Simulation summary

orthorhombic AgF2 in No. 42 | HSE06+D3 | highest magnetic moment on any atom: 0.60 μ_B | volume magnetization μ0M: 0.00 T | magnetic energy difference ΔE = E_other − EFM (lowest-energy other order): -15 meV per magnetic atom; vs measured: AgF2 (orthorhombic, Pbca): ordered moment 0.66 μB (for Ag, 4.2 K)
Rb2Np3Te6 in C2/m | r2SCAN | highest magnetic moment on any atom: 3.71 μ_B | volume magnetization μ0M: 0.28 T | magnetic energy difference ΔE = E_other − EFM (lowest-energy other order): 4 meV per magnetic atom